Computed values

formula, space group, method, remark, result
KNa2Au3SbP, R3m, DFT-PBEsol, -, unit cell volume (hexagonal axes) 583.1 Å³; number of atoms in the cell 24
Rb2CoVS4, Fddd, r2SCAN+rVV10, -, cell volume V (64 atoms) 1658 Å³; volume per atom 25.90 Å³
AgLiBr2, P-4m2, r2SCAN+rVV10, -, cell volume (4 atoms) 107.6 Å³; volume per atom 26.90 Å³
CdPb3Te4, P4/mmm, MACE-MPA-0 (machine-learned potential), -, volume of the conventional unit cell (8 atoms) 270.9 Å³; volume per atom 33.86 Å³
L12 SnPd3, Pm-3m, DFT-r2SCAN, -, cell volume V (4 atoms) 64.37 Å³
TlHF2, I4/mcm, DFT-r2SCAN, -, unit cell volume (Z = 4) 244.5 Å³
AlB5P5As, Pm, r2SCAN+SOC, -, conventional cell volume (12 atoms) 160.4 Å³
Nb2CCl2 MXene, P-3m1, DFT-r2SCAN, -, unit-cell volume (5 atoms) 88.80 Å³
Ru5Cu3, Im-3m, DFT-PBEsol, -, unit cell volume 206.3 Å³; number of formula units Z 2
ZnCuRhMg, Pmmm, optB86b-vdW, -, unit cell volume 55.38 Å³; number of formula units Z 1
AlWO4, Cmmm, DFT-PBEsol, -, unit-cell volume (Z = 2) 118.9 Å³; volume per atom 9.906 Å³
HfTi3Si8, Amm2, DFT-r2SCAN, -, unit cell volume 353.2 Å³; number of formula units Z 2
Na2FrP, Pmmn, PET-MAD-S 1.6 (machine-learned potential), -, cell volume 257.7 Å³; number of atoms in the cell 8
SnCd3S4, P4/mmm, PET-OMAD-S (machine-learned potential), -, cell volume V (Z = 1) 164.8 Å³
Al3CuTa4, P3m1, DFT-PBEsol, -, volume of the unit cell (Z = 1) 131.4 Å³
W3Nb2Ta3, Immm, DFT-r2SCAN, -, volume of the conventional unit cell (Z = 2) 273.4 Å³
Zn2Sr, Imma, DFT-PBE, -, unit cell volume (Z = 4) 290.6 Å³
thallium titanyl phosphate, Pnna, DFT-r2SCAN, -, unit cell volume (Z = 8) 886.4 Å³
TaVWCrAgAl, P4mm, DFT-r2SCAN, -, cell volume 1142 Å³; number of atoms in the cell 72
Ga4PAs2Sb, I-4, PET-OMat-S (machine-learned potential), -, cell volume V 391.8 Å³; number of formula units Z 2
AlGa5As6, Cm, GFN1-xTB (tight binding), -, unit cell volume 566.9 Å³; number of formula units Z 2
Ge3SnSi4, Cm, DFT-r2SCAN, -, cell volume V 361.1 Å³; number of formula units Z 2; volume per atom 22.57 Å³
TaGe, F-43m, DFT-PBE, -, volume of the conventional unit cell (Z = 4) 201.4 Å³
Ag2AuSc, P4mm, DFT-PBEsol, -, volume of the unit cell (4 atoms) 71.25 Å³
Cu3Ni5, Cmmm, DFT-HSE06, doubtful: it relaxed to a cell whose proportions differ from the given one's by over 8%, volume of the unit cell (Z = 2) 186.5 Å³; volume per atom 11.66 Å³
AlCu2Ti, F-43m, HISS, -, conventional cell volume 217.5 Å³; number of formula units Z 4
Ga3NAs2, P3m1, DFT-PBEsol, -, conventional cell volume 112.6 Å³; number of atoms in the cell 6
CrTiNa2Te4, P2/m, MACE-MPA-0 (machine-learned potential), -, cell volume (8 atoms) 217.2 Å³
TaSi3C4, Amm2, GFN1-xTB (tight binding), -, conventional cell volume 190.7 Å³; number of atoms in the cell 16
CdZn7S8, P3m1, MACE-MPA-0 (machine-learned potential), -, conventional cell volume 335.2 Å³; number of formula units Z 1
Sn9CsSe12S6, P-3m1, r2SCAN+rVV10, -, volume of the unit cell 987.3 Å³; number of atoms in the cell 28
Fe5Li3S8, P-4, DFT-r2SCAN, -, unit-cell volume 310.9 Å³; number of formula units Z 1